First-principles data

- Ge2ZrF8 in C2/m, two-dimensional (2D) nanosheet, 3L: vdW-DF2 energy of cleavage 0.38 J m⁻²
- Cs2Sb2OF10 in P2/c: r2SCAN (remark: elastically unstable) crystal density 4.42 g cm⁻³
- SnZnAu14 in P4/mmm: r2SCAN bulk elastic modulus 143 GPa
- B4PAsSb2 in Pmm2: PET-MAD-S 1.6 (machine-learned potential) Debye temperature from elastic constants 588.1 K
- HgCa2LiF8 in P-1: r2SCAN total magnetic moment per atom 0.08 μ_B/atom
- AgPdSrGe2 in I-4m2, substitutional Co impurity at the Pd site (Co_{Pd}), on 1 of 5 sublattice sites: r2SCAN+rVV10 substitution energy 1.26 eV
- ScCuSrSe2S in Cmcm: r2SCAN elastic stiffness constant C44 27.5 GPa, elastic stiffness constant C55 36.9 GPa, elastic stiffness constant C66 45.8 GPa
- Y4BCl5 in C2/m: r2SCAN+rVV10 mean atoms-in-molecules (AIM) charge on Y 1.70 e, mean atoms-in-molecules (AIM) charge on B -2.62 e, mean atoms-in-molecules (AIM) charge on Cl -0.84 e
- scheelite-type silver perrhenate: PBEsol G_VRH 10.48 GPa, Hill Young's modulus EH 29.34 GPa, elastic tensor component C11 67.04 GPa, elastic tensor component C12 28.72 GPa, elastic tensor component C13 45.51 GPa
- (10-10)-oriented Al4RhIr2Ca surface in R-3m, 6.1 Å thin film: r2SCAN average nearest-neighbor distance 2.519 Å, distance between the top and bottom atomic planes of the slab 8.565 Å, separation of the closest pair of atoms 2.407 Å
- cubic MgAl2O4(110)/fluorite ThO2(110) junction: r2SCAN+rVV10 work of separation 1.57 J m⁻², minimum distance across the interface d_min 1.79 Å, interfacial dipole 1.18 eV
- Na5ReO6 in C2/m: r2SCAN high-frequency dielectric constant 3.38, ionic permittivity 9.92, refraction index 1.84, birefringence δ 0.028, below-gap reflectance 0.087, clamped-ion polarisability 15.0 Å³ per formula unit
- Ir3Mg3Y2La in Amm2: r2SCAN volume-normalised absorption cross-section of a small spherical particle in water over 400–700 nm 15 μm²/μm³, volume-normalised absorption cross-section of a small spherical particle in water over 700–1350 nm 4.4 μm²/μm³
- In6AuGe2 in P-62m: r2SCAN G 7.8 GPa, Young's modulus E 22.4 GPa, Poisson ratio 0.43, crystal density 8.07 g cm⁻³, B 56.3 GPa, universal elastic anisotropy index 5.8
- VNbTi in P4/nmm: r2SCAN (remark: metallic, and in good metals electrons carry most of the heat) K/μ 3.62, longitudinal wave speed cL 5.23 km s⁻¹, transverse acoustic velocity 2.35 km s⁻¹, average sound velocity 2.65 km s⁻¹, T_Debye 309 K, minimum phonon thermal conductivity 0.85 W/m·K
- ZrSr2O2Se2 in I4/mmm: SevenNet-0 (machine-learned potential) volume per atom 20.9 Å3/atom